Experimentally, SiO2 (P42/mnm) has a refractive index of 1.799 (stishovite, at 589 nm, single value). Experimentally, SiO2 (α-quartz, P3121) has an exciton binding energy of 0.6 eV (single crystal, approximate, absorption edge minus first exciton peak). Calculations on stishovite (SiO2) (P42/mnm) with HSE06+BSE yield a binding energy of the lowest direct exciton of 0.551 eV and a refractive index at 589 nm with excitons of 1.792.